Computed values

We ran HSE06 hybrid DFT on a SrSiS3(001) slab [C2/m] (SrS3-terminated, with 2 Si beneath, from the bulk band edges) and found that its surface EA is 2.10 eV.

When the (101) surface of Ba2Cu2CoO2S2 [I4/mmm] (ending in half a plane of Ba over O, from the bulk band edges) is calculated with r2SCAN meta-GGA, the surface EA is 1.05 eV.